Computed values

BiAsO4 in I41/a / DFT-HSE06 / cell volume: 302.9 Å³ / number of formula units Z: 4
FrLaO2 in P63/mmc / DFT-PBEsol / cell volume (Z = 2): 169.2 Å³